Simulation summary

Formula	Symmetry	Method	Formation energy [eV per atom]	experimental value
tetragonal HfPt8	I4/mmm	r2SCAN	-0.56	-
MAX-phase CGeTi2	-	r2SCAN	-0.89	-
orthorhombic NbTi2V	Imm2	r2SCAN	0.03	-
tetragonal Eu2Ge2OS6Zn	P-421m	PBE0	-1.38	-
beta-Ga2Se3	Cc	HSE06	-0.70	Ga2Se3 (phase not stated): formation enthalpy = -406 kJ/mol (298 K, emf cell)
rhombohedral GeIn4O8Zn	R3m	PBEsol	-1.44	-
monoclinic AgNa3Np2Te6	C2/m	r2SCAN+rVV10	-0.99	-
cubic CaGaLaMg	F-43m	OFR2	-0.33	-